Calculated properties

crystal & space group & method & formation energy [eV/atom] \\
\hline
Cu$_{9}$ZnTa$_{4}$Ni$_{2}$S$_{16}$ & No. 121 & r2SCAN & -0.69 \\